First-principles data

CdAg₂SiTe₄ in I-42m by r2SCAN -> unit-cell volume 504.3 Å³, number of atoms in the cell 16